Calculated properties

When ZrBr2 (#194) is calculated with HSE06+D3, the unit cell volume (Z = 2) is 140.3 Å³. We ran r2SCAN+U on LiCrTcO4 (Pmma) and found that its unit cell volume is 293.2 Å³ and its number of atoms in the cell is 28. We ran PET-MAD-S 1.6 (machine-learned potential) on SrZn2As2 (#139) and found that its conventional cell volume is 216.5 Å³ and its number of formula units Z is 2. When Fe5Co (#189) is calculated with HSE06, the unit cell volume is 57.80 Å³ and the number of atoms in the cell is 6. When LaNi12B6 (#36) is calculated with AM05, the unit cell volume is 761.5 Å³ and the number of formula units Z is 4. We ran r2SCAN+D3(BJ) on rock-salt CsCl and found that its volume of the unit cell is 335.2 Å³, its number of formula units Z is 4 and its volume per atom is 41.90 Å³. When Nb3Zn (Pm-3n) is calculated with r²SCAN, the volume of the conventional unit cell (8 atoms) is 136.5 Å³. When Cs2Ni4Se3S (#38) is calculated with PBEsol, the volume of the conventional unit cell is 421.6 Å³, the number of formula units Z is 2 and the volume per atom is 21.08 Å³. When LiMgPtSn (F-43m) is calculated with PBEsol, the unit-cell volume is 263.9 Å³ and the number of atoms in the cell is 16. When Mo2S5 (#1) is calculated with r²SCAN, the unit cell volume is 1177 Å³ and the number of formula units Z is 8. We ran PET-OMAD-S+D3(BJ) (machine-learned potential) on In2AlAs3 (#156) and found that its volume of the unit cell is 153.5 Å³, its number of formula units Z is 1 and its volume per atom is 25.59 Å³. We ran r2SCAN+U on CoAsO4 (#63) and found that its unit cell volume (Z = 4) is 274.6 Å³. We ran r2SCAN+rVV10 on CuMgO2 (#67) and found that its volume of the unit cell is 149.4 Å³ and its number of formula units Z is 4. We ran r²SCAN on HfZr2NiIr2Al3 (#38) and found that its cell volume V (Z = 2) is 300.8 Å³. When TiCoRuGe (#216) is calculated with r²SCAN, the volume of the unit cell (Z = 4) is 210.6 Å³. When TaMo7N8 (#156) is calculated with WC, the cell volume is 160.8 Å³ and the number of atoms in the cell is 16. When Ag2ZnAsSeS3 (#9) is calculated with r²SCAN, the conventional cell volume (32 atoms) is 740.1 Å³. When normal spinel MgGa2O4 is calculated with r²SCAN, the volume of the unit cell is 586.8 Å³, the number of atoms in the cell is 56 and the volume per atom is 10.48 Å³. When RhMn (Pm-3m) is calculated with PBEsol, the unit-cell volume (2 atoms) is 26.66 Å³ and the volume per atom is 13.33 Å³. When In4GaP5 (#44) is calculated with PET-OMat-S (machine-learned potential), the unit cell volume (20 atoms) is 504.7 Å³. When Ta2CS2 (#12) is calculated with r2SCAN+D3(BJ), the cell volume is 158.6 Å³ and the number of atoms in the cell is 10. When LiAgSe (#129) is calculated with r²SCAN, the volume of the conventional unit cell (6 atoms) is 117.7 Å³. We ran r²SCAN on Nb2Fe3Ir (P63/mmc) and found that its unit-cell volume is 171.5 Å³ and its number of formula units Z is 2. When TaW (#129) is calculated with EAM (force field), the volume of the unit cell is 67.07 Å³, the number of formula units Z is 2 and the volume per atom is 16.77 Å³. When Cs2Na2SeTe (#99) is calculated with PBEsol, the conventional cell volume is 213.8 Å³ and the number of atoms in the cell is 6. When Sr3Ga2As4 (#15) is calculated with HSE06, the conventional cell volume is 978.1 Å³, the number of formula units Z is 4 and the volume per atom is 27.17 Å³. When MgFe2Cr3O8 (#8) is calculated with r2SCAN+U, the cell volume V (Z = 2) is 296.2 Å³. When Ag3SbS4 (#121) is calculated with r2SCAN+rVV10, the unit cell volume (16 atoms) is 381.0 Å³. We ran r2SCAN+D4 on Mg6N2PSb (#123) and found that its cell volume (10 atoms) is 151.6 Å³ and its volume per atom is 15.16 Å³. We ran MS0 on Li2RaSiSe4 (#121) and found that its conventional cell volume (Z = 2) is 419.2 Å³. When CaY2Pd9 (#123) is calculated with r²SCAN, the conventional cell volume is 205.9 Å³, the number of atoms in the cell is 12 and the volume per atom is 17.16 Å³. We ran HISS+SOC on L12 TiAl3 and found that its unit-cell volume (Z = 1) is 61.31 Å³.